Calculated properties

We ran r2SCAN + SOC on tetragonal BaMnAsF in P4/nmm and found that its MAE density is 0.38 MJ/m³ and its magnetic anisotropy ΔE is 0.20 meV per magnetic atom.

We ran r2SCAN + SOC on monoclinic CoNi2 in C2/m and found that its MAE density is 0.45 MJ/m³, its magnetic anisotropy ΔE is 0.030 meV per magnetic atom, its magnetic anisotropy field HK is 0.95 T, its magnetic hardness parameter is 0.63, its upper bound on (BH)_max is 280 kJ/m³ and its spin-only magnetisation is 1.19 T.